Simulation summary

monoclinic CrRh [C2/m] was studied in r2SCAN, where its resistivity times mean free path along worst axis equals 18.2 ×10⁻¹⁶ Ω m².

Within r2SCAN+rVV10 with HSE06 band edges, an Al vacancy (V_Al) in orthorhombic ordered Ga₀.₂Al₀.₈Sb [Imm2] (4d position, fractional coordinates 0, 0.4, 0.0, optimal growth conditions for forming this defect) (remark: further charges may be stable) is found to have a formation energy with Fermi level in mid gap of 2.02 eV.

La5In2Ge2 [Cmce] was studied in r2SCAN, where its net moment equals 0.00 μB per atom.

Within PBEsol, orthorhombic BaSn₂O₃ [Imma] is found to have a lowest optical phonon at the zone centre (negative if imaginary) of -30.82 cm⁻¹.

Within r2SCAN, Mo2Cr3B4 [P21/c] is found to have a net moment of 0.00 μB per atom.

ScZr2 [R-3m] (spin-orbit: if heavy) was studied in r2SCAN with the coupling to phonons, where its Sommerfeld coefficient γ in r2SCAN, with any correction for spin-orbit coupling equals 17.84 mJ/(mol K²).

cubic RhSbS [P2₁3] was studied in r2SCAN, where its elastic constant (C11) equals 269 GPa, its elastic constant (C12) equals 61.8 GPa and its elastic constant (C44) equals 68.7 GPa.

trigonal Sr₃MnSb₂O₉ [P3̄m1] was studied in r2SCAN+U, where its nearest neighbours (Sb–O) equals 1.93 Å, its nearest neighbours (Mn–O) equals 2.09 Å and its nearest neighbours (Sr–O) equals 2.81 Å.

trigonal ordered Cd₀.₅Zn₀.₅Te [P3m1] (using the MgZnTe₂ cell parameters) was studied in PBEsol+SOC, where its computed band gap equals 0.42 eV.

the (101̄7) rhombohedral LiAlS₂ surface [R3̄m] was studied in r2SCAN+rVV10, where its surface energy equals 0.60 J/m².

a film of W₅Si₃ on Ga₂AsSb(001) was studied in r2SCAN with HSE06 band edges (remark: this method failed its lab check), where its electron barrier equals 0.20 eV and its hole barrier equals 0.21 eV.

Na12Mg2W3O17 [P-1] was studied in r2SCAN+rVV10, where its energy of formation equals -2.26 eV per atom.